HSE06 predicts that Ag₂HfSO₆ [R3] has a unit cell volume (hexagonal axes, Z = 3) of 373.2 Å³.
r2SCAN predicts that Be₂SbTaAs₄ [Pmm2] has a conventional cell volume (Z = 1) of 178.2 Å³ and a volume per atom of 22.28 Å³.
PBE+U gives Sr2CoSi2O7 [P-421m] a unit-cell volume (24 atoms) of 343.4 Å³.
r2SCAN predicts that hafnium silver carbide (Hf₂AgC) [Cmcm] has a cell volume of 259.2 Å³, a number of formula units Z of 4 and a volume per atom of 16.20 Å³.
optB88-vdW predicts that SrB4O7 [Pmn21] has a cell volume V of 203.8 Å³ and a number of formula units Z of 2.
r²SCAN+rVV10 gives barium cerium mercury selenide (Ba₂CeHgSe₅) [Cmc2₁] a unit-cell volume (Z = 4) of 1074 Å³ and a volume per atom of 29.83 Å³.
PBE gives ordered Ta₀.₅Nb₀.₅B₂ [P6/mmm] a unit cell volume of 55.50 Å³, a number of atoms in the cell of 6 and a volume per atom of 9.250 Å³.
r2SCAN gives strontium indium silicide (Sr₂In₇Si) [P4̄m2] a volume of the unit cell (Z = 1) of 283.5 Å³.